HSE06 predicts that KZrVO5 (C2/c) has a calculated VBM–CBM gap of 4.0 eV.
SCAN+rVV10 predicts that GaAl5P5As (Cm) (+2% biaxial strain in the (001) plane) has a calculated VBM–CBM gap of 1.7 eV.